According to r²SCAN+rVV10, monoclinic Tl2AgU2Se6 (C2/m) has an energy above the convex hull of 49 meV per atom, a cohesive energy of 4.26 eV atom⁻¹, a DOS at the Fermi level of 0.15 per eV per atom, a bare linear specific-heat coefficient γ_b of 4.0 mJ/(mol K²), a calculated density of 7.36 g/cm^3 and an energy of formation including the spin-orbit interaction of -0.969 eV atom⁻¹.
At the PBEsol+DMFT level, hexagonal Nb4B2SnSe (P-6m2) shows a Sommerfeld coefficient γ of 8.488 mJ/(mol K²).
At the r2SCAN level, tetragonal ordered Sr0.5Ca0.5Si2 (I-4m2) shows an energy above the convex hull of 24 meV per atom, a cohesive energy of 4.16 eV atom⁻¹, a DOS at the Fermi level of 0.26 per eV per atom, a bare linear specific-heat coefficient γ_b of 1.86 mJ/(mol K²) and a calculated density of 3.07 g/cm^3. As measured, Sr0.5Ca0.5Si2 (P-3m1) has a density of 2.93 g/cm³ (directly measured density).
At the PBEsol+DMFT level, LaCoInGaBi (Pmmm) (1 + 1 superlattice) shows a Sommerfeld coefficient γ of 9.610 mJ/(mol K²).
According to PBEsol+DMFT, cubic Ta7Co (Pm-3) has a Sommerfeld coefficient γ of 23.680 mJ/(mol K²).
At the r2SCAN level, monoclinic Ba3MgIn3 (C2/m) shows an energy above the convex hull of 41 meV per atom, a cohesive energy of 2.62 eV atom⁻¹, a DOS at the Fermi level of 0.94 per eV per atom, a bare linear specific-heat coefficient γ_b of 15.61 mJ/(mol K²) and a calculated density of 4.86 g/cm^3.
At the r²SCAN+rVV10, harmonic level, hexagonal ScInSe2 (P6_3/mmc) shows an ω_upper/ω_lower of the lowest phonon gap (r2SCAN, 1 if none) of 1, a DFT-r2SCAN zero point energy of 23.4 meV per atom and a vibrational entropy S_vib at 298 K (r2SCAN) of 169.6 J/(mol K).
At the r2SCAN level, orthorhombic KY2CuS4 (Cmcm) shows a 50 K vibrational entropy of 23.2 J/(mol K), a 100 K vibrational entropy of 80.8 J/(mol K), a 200 K vibrational entropy of 182.4 J/(mol K), a 298 K vibrational entropy of 253.6 J/(mol K), a 600 K vibrational entropy of 388.0 J/(mol K) and a 1000 K vibrational entropy of 488.0 J/(mol K).
According to r²SCAN, harmonic, at constant volume, berlinite (aluminum orthophosphate) (AlPO4) (P3_121) has a harmonic heat capacity C_V at 298 K (r2SCAN) of 90.0 J/(mol K). Experiment gives AlPO4 (P3121) a heat capacity of 93.2 J/(mol K) (berlinite, single crystal, 298 K).
According to r2SCAN, rhombohedral ordered Ga0.5Al1.5O3 (R-3) has a C_v(50 K) of 3.0 J/(mol K), a C_v(100 K) of 17.5 J/(mol K), a C_v(200 K) of 56.0 J/(mol K), a C_v(298 K) of 82.0 J/(mol K), a C_v(600 K) of 111.0 J/(mol K) and a C_v(1000 K) of 119.5 J/(mol K).
At the r2SCAN level, CoSbS2 (R-3m) shows an energy above the convex hull of 56 meV per atom, a cohesive energy of 3.64 eV atom⁻¹, a DOS at the Fermi level of 0.16 per eV per atom, a bare linear specific-heat coefficient γ_b of 1.48 mJ/(mol K²), a calculated density of 5.37 g/cm^3 and an energy of formation including the spin-orbit interaction of -0.344 eV atom⁻¹.
According to r2SCAN, trigonal Ba3HfSn2O9 (P-3m1) has a C_v(50 K) of 64 J/(mol K), a C_v(100 K) of 158 J/(mol K), a C_v(200 K) of 261 J/(mol K), a C_v(298 K) of 309 J/(mol K), a C_v(600 K) of 354 J/(mol K) and a C_v(1000 K) of 366 J/(mol K).
According to PBEsol+DMFT, CoPtAl2 (P4/mmm) has a Sommerfeld coefficient γ of 4.000 mJ/(mol K²).
According to PBEsol+DMFT, a (110) slab of orthorhombic CoPt2Ni (Pmm2) (4.3 Å thick) has a Sommerfeld coefficient γ of 108.28 mJ/(mol K²).
At the r2SCAN level, amorphous iron-silicon (55 at.% Fe and 45 at.% Si) (remark: a learned potential made the glass; some cells are partly ordered) shows a vibrational contribution to the entropy at 300 K of 3.02 k_B per atom and a zero-point vibrational energy (ZPVE) of 46.3 meV per atom.
At the r2SCAN level, tetragonal CaCoRhSi2 (I-4m2) shows an energy above the convex hull of 21 meV per atom, a cohesive energy of 5.09 eV atom⁻¹, a DOS at the Fermi level of 0.31 per eV per atom, a bare linear specific-heat coefficient γ_b of 3.60 mJ/(mol K²) and a calculated density of 5.45 g/cm^3.
According to r2SCAN, tetragonal Zr2TiRu3 (P4/mmm) has an energy above the convex hull of 37 meV per atom, a cohesive energy of 6.55 eV atom⁻¹, a DOS at the Fermi level of 0.24 per eV per atom, a bare linear specific-heat coefficient γ_b of 3.42 mJ/(mol K²) and a calculated density of 9.03 g/cm^3.
At the r²SCAN+rVV10 level, hexagonal CsTi3Bi5 (P6/mmm) shows an energy above the convex hull of 0.0 meV per atom, a cohesive energy of 3.53 eV atom⁻¹, a DOS at the Fermi level of 0.51 per eV per atom, a bare linear specific-heat coefficient γ_b of 10.89 mJ/(mol K²), a calculated density of 8.07 g/cm^3 and an energy of formation including the spin-orbit interaction of -0.376 eV atom⁻¹.
At the r2SCAN level, orthorhombic La(CN2)F (Cmcm) shows a 50 K vibrational entropy of 7.0 J/(mol K), a 100 K vibrational entropy of 28.0 J/(mol K), a 200 K vibrational entropy of 71.0 J/(mol K), a 298 K vibrational entropy of 104.5 J/(mol K), a 600 K vibrational entropy of 174.5 J/(mol K) and a 1000 K vibrational entropy of 232.0 J/(mol K).
At the PBEsol+DMFT level, tetragonal Hf2MnB2 (P4/mbm) shows a Sommerfeld coefficient γ of 4.190 mJ/(mol K²).
According to r²SCAN, harmonic, at constant volume, rhombohedral Ca6Cd2As2S5 (R-3m) has a harmonic heat capacity C_V at 298 K (r2SCAN) of 351 J/(mol K).
According to r2SCAN, monoclinic NiIrGa (Cm) has an energy above the convex hull of 23 meV per atom, a cohesive energy of 5.17 eV atom⁻¹, a DOS at the Fermi level of 0.49 per eV per atom, a bare linear specific-heat coefficient γ_b of 3.48 mJ/(mol K²), a calculated density of 13.78 g/cm^3 and an energy of formation including the spin-orbit interaction of -0.290 eV atom⁻¹.
According to r2SCAN, orthorhombic La2ScZrPt2 (Ibam) has an energy above the convex hull of 0.0 meV per atom, a cohesive energy of 5.78 eV atom⁻¹, a DOS at the Fermi level of 0.90 per eV per atom, a bare linear specific-heat coefficient γ_b of 12.66 mJ/(mol K²), a calculated density of 8.77 g/cm^3 and an energy of formation including the spin-orbit interaction of -0.956 eV atom⁻¹.
According to r²SCAN+rVV10, orthorhombic KGe3As3 (Pnma) has a C_v(50 K) of 58.8 J/(mol K), a C_v(100 K) of 114.1 J/(mol K), a C_v(200 K) of 154.0 J/(mol K), a C_v(298 K) of 164.5 J/(mol K), a C_v(600 K) of 172.2 J/(mol K) and a C_v(1000 K) of 173.6 J/(mol K).
According to r2SCAN, ZrPd2Au6 (C2/m) has an energy above the convex hull of 12 meV per atom, a cohesive energy of 4.17 eV atom⁻¹, a DOS at the Fermi level of 0.33 per eV per atom, a bare linear specific-heat coefficient γ_b of 7.11 mJ/(mol K²), a calculated density of 15.9 g/cm^3 and an energy of formation including the spin-orbit interaction of -0.349 eV atom⁻¹.
At the PBEsol+DMFT level, cubic LuNi6Se8 (Fm-3m) (at the lattice parameters of LuCu6Se8) shows a Sommerfeld coefficient γ of 556.2 mJ/(mol K²).
At the PBEsol+DMFT level, cubic ScPdCoIn (F-43m) shows a Sommerfeld coefficient γ of 19.868 mJ/(mol K²).
At the PBEsol+DMFT level, Co6Ga5Ge (Cmmm) shows a Sommerfeld coefficient γ of 53.20 mJ/(mol K²).
At the PBEsol+DMFT level, orthorhombic Pd2Pt2Si (Cmmm) shows a Sommerfeld coefficient γ of 5.825 mJ/(mol K²).
At the PBEsol+DMFT level, orthorhombic Mn5CoSi6 (Immm) (remark: not the ground state) shows a Sommerfeld coefficient γ of 129.0 mJ/(mol K²).
At the r2SCAN level, tetragonal LaMg4Ge2 (P4_2/mnm) shows an energy above the convex hull of 34 meV per atom, a cohesive energy of 3.09 eV atom⁻¹, a DOS at the Fermi level of 0.29 per eV per atom, a bare linear specific-heat coefficient γ_b of 4.83 mJ/(mol K²) and a calculated density of 4.06 g/cm^3.
According to r2SCAN, tetragonal ZrPd8 (I4/mmm) has an energy above the convex hull of 0.0 meV per atom, a cohesive energy of 4.72 eV atom⁻¹, a DOS at the Fermi level of 0.82 per eV per atom, a bare linear specific-heat coefficient γ_b of 17.37 mJ/(mol K²) and a calculated density of 11.28 g/cm^3.